DFT results

| Formula | Symmetry | Functional | Result |
|---|---|---|---|
| Zr2PbSi3 | Pmmn, #59 | the Boltzmann equation for a metal (on r2SCAN's electron-phonon coupling, with PBEsol's spin-orbit correction) | electron λ_mfp (300 K, r2SCAN, any SOC correction applied) 6.3 nm; ρph(300 K) from r2SCAN with any SOC correction 48.63 micro-ohm cm; r2SCAN square-wire resistivity ρ (w = 8 nm, T = 300 K, any SOC correction included) 59.6 micro-ohm cm; Drude relaxation time at 300 K (r2SCAN, with any spin-orbit correction) 11.4 fs; electrical resistivity anisotropy ratio (max/min) 4.02; phonon-limited electrical resistivity at 300 K in the lowest-resistivity direction 35.83 micro-ohm cm |
| Sc4GaO | Cmcm, #63 | phonons alone in r2SCAN, at 300 K | electron λ_mfp (300 K, r2SCAN, any SOC correction applied) 2.7 nm; ρph(300 K) from r2SCAN with any SOC correction 99.39 micro-ohm cm |
| Nb3B2 | P4/mbm, #127 | phonons alone in r2SCAN, at 300 K | electron λ_mfp (300 K, r2SCAN, any SOC correction applied) 17.5 nm; ρph(300 K) from r2SCAN with any SOC correction 8.96 micro-ohm cm |